Calculated properties

We ran DFT (LDA) on L12 MnPt3 (Pm-3m, #221) and found that its net moment is 4.07 μB/formula unit. When tetragonal NpOs2Si2 (I4/mmm, #139) is calculated with DFT-HSE06, the net moment is 3.81 μB/formula unit. When URhGeO (P4/nmm) is calculated with DFT-r2SCAN, the net moment is 2.55 μB/formula unit. We ran DFT-r2SCAN on tetragonal U2PtC2 (I4/mmm, #139) and found that its net moment is 3.01 μB/formula unit. When ZrRhSb (F-43m) is calculated with r2SCAN+rVV10, the net moment is 0.00 μB/formula unit. We ran DFT-r2SCAN on CuNi2Cl7 (P2/c) and found that its net moment is 2.0 μB/formula unit. We ran DFT-r2SCAN on monoclinic U2TiO6 (P2/c, #13) (remark: the magnetic order is undecided) and found that its net moment is 4.00 μB/formula unit. We ran DFT-r2SCAN on cubic InSn3Ge4 (P-43m, #215) and found that its net moment is 0.00 μB/formula unit. When triclinic Ba4AuSn11O16 (P1, #1) is calculated with DFT-r2SCAN, the net moment is 0.00 μB/formula unit. When monoclinic Li4Ti3Cr5O16 (Cm, #8) is calculated with PBE+U, the net moment is 14.0 μB/formula unit. When monoclinic CeSeBr (P2_1/c, #14) is calculated with r2SCAN+rVV10, the net moment is 1.00 μB/formula unit. We ran r2SCAN+rVV10 on orthorhombic Pb2BrCl3 (Pmc2_1, #26) and found that its net moment is 0.00 μB/formula unit. We ran r2SCAN+U on CrTi2O5 (P-1) and found that its net moment is 0.00 μB/formula unit. We ran r2SCAN+rVV10 on trigonal SnAsBr (P-3m1, #164) and found that its net moment is 0.00 μB/formula unit. We ran r2SCAN+U on monoclinic Lu2VO5 (P2_1/m, #11) (remark: the magnetic order is undecided) and found that its net moment is 1.00 μB/formula unit. When CaPd3S4 (Pm-3n) is calculated with DFT-r2SCAN, the net moment is 0.00 μB/formula unit. We ran r2SCAN+D4 on tetragonal CuGaCl4 (P-42c, #112) and found that its net moment is 0.00 μB/formula unit. We ran DFT-PBEsol on chromite (FeCr2O4) and found that its net moment is 1.99 μB/formula unit. When rhombohedral TiNb2MoN4 (R-3m, #166) is calculated with DFT-PBE, the net moment is 0.00 μB/formula unit. When monoclinic Cr2TiO8 (C2/m, #12) is calculated with r2SCAN+rVV10, the net moment is 0.00 μB/formula unit. We ran DFT-r2SCAN on rhombohedral Fe3Co4 (R3m, #160) and found that its net moment is 15.98 μB/formula unit. We ran DFT-PBE on tetragonal Zr3O4S2 (I4/mmm, #139) and found that its net moment is 0.00 μB/formula unit. When Ruddlesden-Popper Ba2SnO4 (I4/mmm) is calculated with r2SCANh, the net moment is 0.00 μB/formula unit. When half-Heusler MgPtSb is calculated with r2SCAN+rVV10, the net moment is 0.00 μB/formula unit.